DFT results

Al1 Ba2 Li1 S4 in P21/m, #11, hole carriers by HSE06+SOC -> (S²σ/τ)_max at T = 300 K 9.4 ×10¹⁰ W/(m K² s), (S²σ/τ)_max at T = 600 K 20 ×10¹⁰ W/(m K² s), (S²σ/τ)_max at T = 900 K 29 ×10¹⁰ W/(m K² s)
La4 N1 Ni2 in C2/m, #12 by DFT-r2SCAN -> mean Bader atomic volume of lanthanum 25.2 Å3, mean Bader atomic volume of nickel 24.0 Å3, mean Bader atomic volume of nitrogen 15.7 Å3
In2 N2 Sr1 in P63/mmc, #194, at 600 K by DFT-r2SCAN -> median mean free path of heat carriers 18 nm, median group velocity vg of the heat carriers 2.6 km/s, median lifetime of heat-carrying phonons 6.6 ps
amorphous Y2O3/Al2O3-doped SiO2 (6 mol% Y2O3 and 3.3 mol% Al2O3) by DFT-HSE06 (remark: a learned potential made the glass) -> theoretical bandgap with tail states 6.004 eV
Au2 Er5 Sb1 in I4/mcm, #140 by DFT-r2SCAN -> number of electrons per f.u. not assigned to any atom 0.13
SiSeS in C2/m, F on Se's site by r2SCAN+rVV10 with HSE06 band edges -> emission bandwidth at 300 K for electron capture by a center of charge +1 0.50 eV
Cr4 Cu3 O12 in Im-3, #204 by r2SCAN+U -> largest local spin moment inside an integration sphere 1.86 μB
Mg3 S5 Se1 Zn3 in P1, #1, -2.4% uniaxial strain along [100] by PET-OMAD-S (machine-learned potential) -> E_strained − E_unstrained 2.372 meV atom⁻¹, uniaxial stress σ (positive in tension) -1.435 GPa
Rb2ZrAs2S6 in P-3 by r2SCAN+rVV10 -> highest lattice vibrational frequency 390 cm-1, mean phonon frequency 178 cm-1, ΘD from the first moment of the phonon DOS 341 K, largest gap in the vibrational density of states (VDOS) 71 cm-1, E_ZPE 33.0 meV atom⁻¹, cv at 298 K 0.419 J/g·K
silver indium telluride in Pna21, #33, hole carriers by r2SCAN+SOC (remark: The undoped crystal's own electrons and holes change the coefficient by 10 μV/K or more up to 10¹⁸ per cm³ at 600 K and up to 10¹⁹ at 900 K, and the second set's often at heavier doping and lower temperature too. Those values, of which some even have their sign reversed, hang on the gap, and on giving electrons and holes the same relaxation time. r2SCAN usually makes a gap too narrow. HSE06 gives these bands a gap of 0.85 eV) -> (S²σ/τ)_max at T = 300 K 4.5 ×10¹⁰ W/(m K² s), (S²σ/τ)_max at T = 600 K 13 ×10¹⁰ W/(m K² s), (S²σ/τ)_max at T = 900 K 21 ×10¹⁰ W/(m K² s)
Ag1 Cu1 Sc4 in F-43m, #216 by DFT-r2SCAN -> Sc 3d electron count per atom (filled states) 1.9, occupied Sc 3d band center relative to the Fermi level -1.18 eV, Cu 3d electron count per atom (filled states) 9.6, occupied Cu 3d band center relative to the Fermi level -3.58 eV, Ag 4d electron count per atom (filled states) 9.7, occupied Ag 4d band center relative to the Fermi level -5.36 eV
Ag3 In1 O8 P2 in C2/m, #12 by DFT-HSE06 -> theoretical Eg^dir 3.37 eV
Sn1 Zr3 in Pm-3m, #221 by r2SCAN+rVV10 -> shear modulus of elasticity 41 GPa, Young's modulus 109 GPa
gamma-tungsten trioxide, at 5 GPa by DFT-r2SCAN -> theoretical smallest direct gap 2.538 eV [measured: WO3 (P21/c) at ambient pressure: smallest direct gap 3.5 eV (direct optical gap, photoelectrochemical)]
C13H12F2N2O4 in Pc, #7 by r2SCAN+rVV10 -> hole effective mass along the a axis 1.2 mₑ, effective mass of holes along c* 35 mₑ
P63/mmc LiNbO2(0001) on Pbcn MgNb2O6(100) by r2SCAN+rVV10 with HSE06 band edges -> band offset VBM(LiNbO2) − VBM(MgNb2O6) 4.25 eV, band offset CBM(LiNbO2) − CBM(MgNb2O6) 1.43 eV